First-principles data

When Se in place of N at the interface of Pt(001) on GaN(0001) (1.42×10¹⁴ per cm²) is calculated with HSE06 (remark: a coarse k-mesh; a lone dopant may differ; an idealized interface; the same calculation in r2SCAN failed its lab check on Si and Ge), the ΔΦ<sub>Bn</sub> (doped − undoped) is -0.23 eV.
When C49-TiSi<sub>2</sub>(010)/Si(001) interface with Te substituted for Si (0.84×10¹⁴ per cm²) is calculated with r²SCAN (remark: an idealized interface; this method failed its lab check), the ΔΦ<sub>Bn</sub> (doped − undoped) is 0.11 eV.
We ran r²SCAN on substitutional Zr on the Ni site at the NiSi(001)/Si(001) interface (1.12×10¹⁴ per cm²) (remark: another sort of site lies lower; an idealized interface; this method failed its lab check) and found that its ΔΦ<sub>Bn</sub> (doped − undoped) is -0.09 eV.
When Ga-site Si at the interface of TiN(111) with GaN(10-10) (3.03×10¹⁴ per cm²) is calculated with HSE06 (remark: another sort of site lies lower; a lone dopant may differ; an idealized interface; the same calculation in r2SCAN failed its lab check on Si and Ge), the ΔΦ<sub>Bn</sub> (doped − undoped) is -0.27 eV.